monoclinic Bi2MgTiO6 in P21/c, #14 by r2SCAN → total magnetic moment 0.00 μB per formula unit
tetragonal RhCuBe2 in P4/mmm, #123 by r2SCAN → magnetic moment per formula unit 0.00 μB
orthorhombic AgCuF3 in Pnma, #62 by PBEsol (remark: doubtful; other calculations of this phase find no net moment) → total magnetic moment per formula unit 1.0 μB
SrMnGe in P4/nmm by r2SCAN → total magnetic moment per formula unit 0.00 μB
full-Heusler VCo2Sn by AM05 → magnetic moment per formula unit 2.95 μB
cubic W4Fe2B in Fd-3m, #227 by PBE (remark: another spin order may be lower) → magnetic moment 3.25 μB per formula unit
tetragonal LiCu2TaS4 in P-42m, #111 by r2SCAN → total spin moment 0.00 μB per formula unit
orthorhombic Th3Ir3PbSn2 in Amm2, #38 by PBEsol → total spin moment 0.00 μB per formula unit
Nd2CuO4 in I4/mmm by LDA (VWN) (remark: other calculations of this phase find no net moment) → magnetic moment per formula unit 5.58 μB
BaSnS2 in P21/c by r²SCAN+rVV10 → magnetic moment 0.00 μB per formula unit
Cs2AgMnCl5 in Pmn21 by r2SCAN → total magnetic moment 0.00 μB per formula unit
trigonal AlGeO3 in P-31m, #162 by r²SCANh → total spin moment 0.00 μB per formula unit